Calculated properties

According to GGA-PBE, Rb2CuMoF6 (space group Fm-3m) has a magnetic moment per formula unit of 0.00 μB.
According to r²SCAN, Ta3GaN (space group Cmcm) has a magnetic moment per formula unit of 0.00 μB.